Q: What does r2SCAN meta-GGA give for MgNbN2 [I4_1/amd, no. 141]?
A: The unit cell volume (16 atoms) is 163.8 Å³.

Task: estimate the HSE12s result for Sc2ZrS4 [Cmmm, no. 65].
Answer: conventional cell volume 273.7 Å³, number of formula units Z 2 and volume per atom 19.55 Å³

Task: estimate the optB86b-vdW result for In2IBr [Pmma, no. 51].
Answer: volume of the conventional unit cell 273.8 Å³ and number of formula units Z 2

Q: What does r²SCAN+rVV10 give for KHg2NbMo2Te2Se4 [Cm, no. 8]?
A: The volume of the conventional unit cell (24 atoms) is 608.2 Å³ and the volume per atom is 25.34 Å³.

Task: estimate the revPBE+D3(BJ) result for Pb4C3Ge [P-4m2, no. 115].
Answer: unit cell volume 175.7 Å³ and number of formula units Z 1

Task: estimate the r2SCAN meta-GGA result for InGa3Al2As6 [P3m1, no. 156].
Answer: unit cell volume (12 atoms) 284.5 Å³

Q: What does r2SCAN meta-GGA give for Sr3CaF8 [I4/mmm, no. 139]?
A: The unit cell volume is 371.3 Å³ and the number of formula units Z is 2.

Task: estimate the r2SCAN meta-GGA result for CdZn7S5Se3 [P3m1, no. 156].
Answer: unit-cell volume 343.3 Å³, number of formula units Z 1 and volume per atom 21.46 Å³

Task: estimate the DFT (PBE) result for K2Mn(SeO3)2 [R-3m].
Answer: unit cell volume (hexagonal axes, 33 atoms) 532.6 Å³ and volume per atom 16.14 Å³

Task: estimate the TM result for TaGe [I4_1md, no. 109].
Answer: conventional cell volume (Z = 4) 140.3 Å³

Task: estimate the DFT (PBEsol) result for Be2LiGaSe4 [I-42m, no. 121].
Answer: unit-cell volume (16 atoms) 311.5 Å³ and volume per atom 19.47 Å³

Task: estimate the r2SCAN meta-GGA result for SrGe2 [P6_3/mmc, no. 194].
Answer: unit cell volume (6 atoms) 153.5 Å³

Task: estimate the r²SCAN+D3(BJ) result for Kr [Im-3m].
Answer: cell volume 94.93 Å³, number of atoms in the cell 2 and volume per atom 47.46 Å³

Task: estimate the DFT-LDA result for chalcopyrite-type CuPN2.
Answer: unit cell volume 148.0 Å³, number of atoms in the cell 16 and volume per atom 9.251 Å³

Q: What does r2SCAN meta-GGA give for Y2Ni2In [P4/mbm]?
A: The cell volume V (Z = 2) is 198.8 Å³ and the volume per atom is 19.88 Å³.

Task: estimate the PET-MAD-S 1.6 (machine-learned potential) result for VSiC2 [P3m1, no. 156].
Answer: unit cell volume 87.05 Å³ and number of atoms in the cell 8

Q: What does DFT (PBEsol) give for NiZnAl4 [I422]?
A: The cell volume V is 175.1 Å³, the number of atoms in the cell is 12 and the volume per atom is 14.59 Å³.

Task: estimate the DFT (PBEsol) result for PdMn [P4/mmm, no. 123].
Answer: volume of the conventional unit cell 27.89 Å³ and number of atoms in the cell 2

Task: estimate the DFT (PBEsol) result for InGa6As7 [R3m, no. 160].
Answer: volume of the unit cell (hexagonal axes, Z = 3) 985.3 Å³

Q: What does MACE-MPA-0 (machine-learned potential) give for In2AlSbAs2 [P3m1, no. 156]?
A: The cell volume V is 176.1 Å³ and the number of formula units Z is 1.

Q: What does DFT (PBEsol) give for In3Ga3PSb5 [Pmm2, no. 25]?
A: The volume of the unit cell (12 atoms) is 284.8 Å³.

Q: What does r2SCAN meta-GGA give for SnHg2ZnTe4 [R3m]?
A: The unit cell volume (hexagonal axes, Z = 3) is 865.8 Å³.

Task: estimate the MACE-MPA-0 (machine-learned potential) result for HfSi2O6 [C222, no. 21].
Answer: cell volume 307.6 Å³ and number of atoms in the cell 18

Q: What does SevenNet-0 (machine-learned potential) give for PdNiGeSi [P2_1/m, no. 11]?
A: The volume of the unit cell is 115.7 Å³ and the number of atoms in the cell is 8.